Computed values

Calculations on BeCdSeTe (Pmm2) with r2SCAN yield a unit cell volume of 101.4 Å³ and a number of atoms in the cell of 4.

Calculations on Ga2AlAs3 (F222) with r2SCAN yield a unit cell volume of 447.4 Å³ and a number of formula units Z of 4.